Simulation summary

According to rev-vdW-DF2, Co2Al5 in P63/mmc has a spin magnetic moment μ$_S$ on the cobalt atom of 0.00 μB.